CoNi3 [I4/mmm]; r2SCAN meta-GGA; shear modulus: 98.7 GPa; Young's modulus: 258 GPa; Poisson ratio: 0.30; density: 9.25 g/cm³; hydrostatic bulk modulus: 220 GPa; universal anisotropy index: 1.5
Sr2YTaO6 [P21/c], Y on Sr's site; r2SCAN with HSE06 band edges (remark: further charges may be stable); unpaired electrons (charge +1): 0.00; unpaired electrons (charge 0): 1
Sr3Ga2O6 [I4/mmm, #139]; HSE06 hybrid DFT; calculated smallest direct gap: 3.559 eV
Sb2CNS3F11 [P-1, #2]; r2SCAN+rVV10; energy above hull: 83 meV/atom; cohesive energy: 3.81 eV/atom; density: 3.30 g/cm³; formation energy with spin-orbit coupling: -1.741 eV/atom